{"compound": "HfLiON", "space_group": "Pmmn", "method": "HSE06 hybrid DFT", "net moment [μB/atom]": 0.00}